First-principles data

r²SCAN+U gives CrFe₂O₅ (Cmcm) a nearest neighbours (Cr–O) of 1.81 Å and a nearest neighbours (Fe–O) of 1.93 Å.
DFT-r2SCAN gives AuTi₄GeN₂ (P6̄m2) a nearest neighbours (Ti–N) of 2.07 Å, a nearest neighbours (Ti–Ge) of 2.70 Å and a nearest neighbours (Ti–Au) of 2.84 Å.
DFT-r2SCAN predicts that FeMnCrSb (F4̄3m) has a nearest neighbours (Cr–Mn) of 2.67 Å, a nearest neighbours (Cr–Sb) of 2.67 Å and a nearest neighbours (Mn–Fe) of 2.67 Å.
r²SCAN+U gives NiEu₂RaO₅ (Immm) a nearest neighbours (Ni–O) of 1.92 Å, a nearest neighbours (Eu–O) of 2.33 Å and a nearest neighbours (Ra–O) of 2.95 Å.
r²SCAN+rVV10 gives La8Si3Te4S (R-3m) a nearest neighbours (La–Si) of 3.04 Å, a nearest neighbours (La–S) of 3.06 Å and a nearest neighbours (La–Te) of 3.27 Å.
DFT-r2SCAN gives FeSc₄Te (C2/c) a nearest neighbours (Sc–Fe) of 2.63 Å and a nearest neighbours (Sc–Te) of 2.98 Å.
DFT-r2SCAN gives ScMn₂Se₃ (C2/m) a nearest neighbours (Mn–Se) of 2.69 Å and a nearest neighbours (Sc–Se) of 2.73 Å.
r²SCAN+U gives UGaSr₂O₆ (P2₁/c) a nearest neighbours (Ga–O) of 2.00 Å, a nearest neighbours (U–O) of 2.14 Å and a nearest neighbours (Sr–O) of 2.55 Å.
DFT-r2SCAN predicts that Al₂PtIrLa (P4/nmm) has a nearest neighbours (Ir–Al) of 2.48 Å, a nearest neighbours (Pt–Al) of 2.54 Å and a nearest neighbours (La–Ir) of 3.25 Å.
r²SCAN+U predicts that USrKBr₆ (P3̄1c) has a nearest neighbours (U–Br) of 2.93 Å, a nearest neighbours (Sr–Br) of 3.05 Å and a nearest neighbours (K–Br) of 3.33 Å.
DFT-r2SCAN predicts that MnTaHf (Imma) has a nearest neighbours (Ta–Mn) of 2.61 Å and a nearest neighbours (Hf–Mn) of 2.95 Å.
r²SCAN+rVV10 predicts that ThSe₂Br₂ (C2/m) has a nearest neighbours (Se–Se) of 2.36 Å and a nearest neighbours (Th–Br) of 2.93 Å.
DFT-r2SCAN predicts that HfTh₈S₁₇ (C2/m) has a nearest neighbours (Hf–S) of 2.48 Å and a nearest neighbours (Th–S) of 2.80 Å.
DFT-r2SCAN predicts that In₂Ag₅Ba (Immm) has a nearest neighbours (Ag–Ag) of 2.77 Å, a nearest neighbours (Ag–In) of 2.79 Å and a nearest neighbours (Ba–Ag) of 3.58 Å.
r²SCAN+rVV10 gives Rb4Y3PuTe8 (R-3m) a nearest neighbours (Y–Te) of 3.10 Å, a nearest neighbours (Pu–Te) of 3.15 Å and a nearest neighbours (Rb–Te) of 3.59 Å.
DFT-r2SCAN predicts that In₇Ag₂Sr₃ (R3̄m) has a nearest neighbours (Ag–In) of 2.86 Å, a nearest neighbours (In–In) of 3.03 Å, a nearest neighbours (Sr–Ag) of 3.59 Å and a nearest neighbours (Sr–In) of 3.60 Å.